Computed values

crystal & symmetry & method & conventional cell volume (20 atoms) [Å³] & volume per atom [Å³] \\
\hline
arsenic trisulfide & C2/m & r2SCAN+D4 & 440.5 & 22.02 \\